Computed values

r2SCAN meta-GGA run on ZnSi64 (P-43m), at 600 K finished: cubic anharmonic force as a percentage of the harmonic force at classical thermal displacements = 21, four-phonon percentage of the total scattering rate of heat-carrying phonons = 12
r2SCAN meta-GGA run on monoclinic Be2Si2AsP3 (No. 5), at a temperature of 600 K finished: cubic anharmonic force as a percentage of the harmonic force at classical thermal displacements = 20, four-phonon percentage of the total scattering rate of heat-carrying phonons = 10, 100 × κ_C/(κ_P + κ_C) = 0.00